First-principles data

According to r²SCAN, the (10-1) Ca2InRhO6 surface (P2_1/c, No. 14) (O-terminated, with O, O and Ca2InRh beneath, from the bulk band edges) has a surface ionization energy of 5.42 eV.

At the r2SCAN + spin-orbit coupling level, hole carriers in MoCoB (Pnma, No. 62) (remark: The undoped crystal's own electrons and holes change the coefficient by 10 μV/K or more up to 10²¹ per cm³ at 300 K, up to 10²¹ at 600 K and up to 10²¹ at 900 K, and the second set's often at heavier doping and lower temperature too. Those values hang on the overlap, and on giving electrons and holes the same relaxation time. r2SCAN can close a real gap. HSE06 gives these bands no gap) shows a thermoelectric power (TEP) at 300 K with doping of 1e+18 per cubic centimetre of 7 uV/K, a thermoelectric power (TEP) at 300 K with doping of 1e+19 per cubic centimetre of 7 uV/K, a thermoelectric power (TEP) at 300 K with doping of 1e+20 per cubic centimetre of 8 uV/K and a thermoelectric power (TEP) at 300 K with doping of 1e+21 per cubic centimetre of 19 uV/K.